First-principles data

formula	space group	functional	result
type-II clathrate CsNa₂Ge₁₇	-	r²SCAN	unit cell volume 3771 Å³; number of formula units Z 8
Ag₅V₂Se₈	P4̄2m, No. 111	GGA-PBEsol	volume of the unit cell (15 atoms) 402.9 Å³; volume per atom 26.86 Å³
Hf₄IrAu	P4/mmm, No. 123	HSEsol	unit cell volume (Z = 1) 115.0 Å³; volume per atom 19.16 Å³
L12 FeNi₃	-	r²SCAN	cell volume (Z = 1) 43.40 Å³
CdS (cadmium sulphide)	P6₃/mmc, No. 194	LDA	unit cell volume 79.14 Å³; number of formula units Z 2
IrPdZnGa	F4̄3m, No. 216	r²SCAN	cell volume V 221.9 Å³; number of atoms in the cell 16
AgSn₂	Fm3̄m, No. 225	MS-B86bl	cell volume V (12 atoms) 303.1 Å³; volume per atom 25.26 Å³
orthorhombic palladium monogermanide	-	RPBE	conventional cell volume (Z = 4) 135.9 Å³; volume per atom 16.99 Å³